1L WS2/Ti3C2Cl2 by r2SCAN+rVV10 → ideal work of separation (unrelaxed) 0.305 J/m2, sheet-to-surface distance 3.20 Å, WF of the contact 4.53 eV, vacuum level change (sheet-covered minus bare surface) 0.136 eV
1L MoS2/TaS2 by r2SCAN+rVV10 → ideal work of separation (unrelaxed) 0.301 J/m2, sheet-to-surface distance 3.308 Å, WF of the contact 6.140 eV, vacuum level change (sheet-covered minus bare surface) -0.191 eV
1L PtTe2/NiSi2(110) by r2SCAN+rVV10 → ideal work of separation (unrelaxed) 0.630 J/m2, sheet-to-surface distance 2.58 Å, WF of the contact 4.76 eV, vacuum level change (sheet-covered minus bare surface) -0.184 eV
1L HfS2/Td-MoTe2 by r2SCAN+rVV10 → ideal work of separation (unrelaxed) 0.254 J/m2, sheet-to-surface distance 3.32 Å, WF of the contact 4.75 eV, vacuum level change (sheet-covered minus bare surface) 0.392 eV
monolayer MoSSe (S side down) on CoSi2(110) by r2SCAN+rVV10 → ideal work of separation (unrelaxed) 0.887 J/m2, sheet-to-surface distance 2.448 Å, WF of the contact 5.047 eV, vacuum level change (sheet-covered minus bare surface) -0.853 eV
monolayer PdSe2 on ZrN(100) by r2SCAN+rVV10 (remark: the sheet didn't stay whole) → ideal work of separation (unrelaxed) 3.110 J/m2, sheet-to-surface distance 2.699 Å, WF of the contact 2.167 eV, vacuum level change (sheet-covered minus bare surface) 2.741 eV
1L MoSSe (S side down)/V(100) by r2SCAN+rVV10 (remark: the sheet didn't stay whole) → ideal work of separation (unrelaxed) 5.053 J/m2, sheet-to-surface distance 1.481 Å, WF of the contact 3.794 eV, vacuum level change (sheet-covered minus bare surface) 0.887 eV
1L WSSe (S side down)/NiAl(110) by r2SCAN+rVV10 → ideal work of separation (unrelaxed) 0.686 J/m2, sheet-to-surface distance 2.42 Å, WF of the contact 4.87 eV, vacuum level change (sheet-covered minus bare surface) -0.917 eV
1L PtSe2/Sn(100) by r2SCAN+rVV10 → ideal work of separation (unrelaxed) 0.492 J/m2, sheet-to-surface distance 2.98 Å, WF of the contact 4.16 eV, vacuum level change (sheet-covered minus bare surface) 0.629 eV
1L MoSi2N4/Mo(111) by r2SCAN+rVV10 → ideal work of separation (unrelaxed) 0.516 J/m2, sheet-to-surface distance 2.67 Å, WF of the contact 4.10 eV, vacuum level change (sheet-covered minus bare surface) -0.640 eV
1L WSSe (Se side down)/Ni(100) by r2SCAN+rVV10 → ideal work of separation (unrelaxed) 1.23 J/m2, sheet-to-surface distance 2.22 Å, WF of the contact 5.05 eV, vacuum level change (sheet-covered minus bare surface) -0.104 eV
1L GaTe/Au(111) by r2SCAN+rVV10 → ideal work of separation (unrelaxed) 0.641 J/m2, sheet-to-surface distance 2.78 Å, WF of the contact 5.12 eV, vacuum level change (sheet-covered minus bare surface) -0.963 eV
1L SnSe2/Bi(0001) by r2SCAN+rVV10 → ideal work of separation (unrelaxed) 0.353 J/m2, sheet-to-surface distance 3.11 Å, WF of the contact 4.05 eV, vacuum level change (sheet-covered minus bare surface) 1.10 eV
1L MoS2/TiSe2 by r2SCAN+rVV10 → ideal work of separation (unrelaxed) 0.280 J/m2, sheet-to-surface distance 3.38 Å, WF of the contact 5.52 eV, vacuum level change (sheet-covered minus bare surface) -0.0695 eV
1L MoS2/Ru(0001) by r2SCAN+rVV10 → ideal work of separation (unrelaxed) 1.75 J/m2, sheet-to-surface distance 2.26 Å, WF of the contact 5.07 eV, vacuum level change (sheet-covered minus bare surface) -0.248 eV
1L SnS2/Pd(110) by r2SCAN+rVV10 → ideal work of separation (unrelaxed) 1.906 J/m2, sheet-to-surface distance 1.871 Å, WF of the contact 4.840 eV, vacuum level change (sheet-covered minus bare surface) 0.455 eV
monolayer Bi2Te3 on NbS2 by r2SCAN+rVV10 → ideal work of separation (unrelaxed) 0.294 J/m2, sheet-to-surface distance 3.29 Å, WF of the contact 6.30 eV, vacuum level change (sheet-covered minus bare surface) -0.814 eV
1L WSSe (S side down)/Ir(111) by r2SCAN+rVV10 → ideal work of separation (unrelaxed) 1.108 J/m2, sheet-to-surface distance 2.387 Å, WF of the contact 5.636 eV, vacuum level change (sheet-covered minus bare surface) -1.525 eV
monolayer Sb2Te3 on Sc(0001) by r2SCAN+rVV10 (remark: the sheet didn't stay whole) → ideal work of separation (unrelaxed) 4.06 J/m2, sheet-to-surface distance 2.13 Å, WF of the contact 3.82 eV, vacuum level change (sheet-covered minus bare surface) 0.633 eV
1L InSe/Cu(110) by r2SCAN+rVV10 → ideal work of separation (unrelaxed) 0.928 J/m2, sheet-to-surface distance 2.306 Å, WF of the contact 4.479 eV
monolayer InSe on V(110) by r2SCAN+rVV10 (remark: the sheet didn't stay whole) → ideal work of separation (unrelaxed) 4.48 J/m2, sheet-to-surface distance 1.90 Å, WF of the contact 4.97 eV, vacuum level change (sheet-covered minus bare surface) 0.0882 eV
1L ZrSe3/Pb(111) by r2SCAN+rVV10 (remark: the sheet didn't stay whole) → ideal work of separation (unrelaxed) 0.899 J/m2, sheet-to-surface distance 3.04 Å, WF of the contact 3.96 eV, vacuum level change (sheet-covered minus bare surface) 1.14 eV
1L HfS2/Ti(10-11) by r2SCAN+rVV10 (remark: the sheet didn't stay whole) → ideal work of separation (unrelaxed) 3.489 J/m2, sheet-to-surface distance 1.538 Å, WF of the contact 4.136 eV, vacuum level change (sheet-covered minus bare surface) 0.917 eV
1L ZrSe3/Os(0001) by r2SCAN+rVV10 (remark: the sheet didn't stay whole) → ideal work of separation (unrelaxed) 2.05 J/m2, sheet-to-surface distance 2.44 Å, WF of the contact 5.50 eV, vacuum level change (sheet-covered minus bare surface) -0.592 eV
1L WSe2/Rh(100) by r2SCAN+rVV10 → ideal work of separation (unrelaxed) 1.32 J/m2, sheet-to-surface distance 2.35 Å, WF of the contact 5.20 eV, vacuum level change (sheet-covered minus bare surface) -0.802 eV
monolayer WSSe (Se side down) on Os(0001) by r2SCAN+rVV10 → ideal work of separation (unrelaxed) 1.22 J/m2, sheet-to-surface distance 2.51 Å, WF of the contact 5.36 eV, vacuum level change (sheet-covered minus bare surface) -0.533 eV
1L GaSe/CoSi2(110) by r2SCAN+rVV10 → ideal work of separation (unrelaxed) 0.388 J/m2, sheet-to-surface distance 2.954 Å, WF of the contact 5.024 eV, vacuum level change (sheet-covered minus bare surface) -0.688 eV
1L MoSSe (Se side down)/CoSi2(111) by r2SCAN+rVV10 → ideal work of separation (unrelaxed) 0.394 J/m2, sheet-to-surface distance 3.118 Å, WF of the contact 5.280 eV, vacuum level change (sheet-covered minus bare surface) 0.471 eV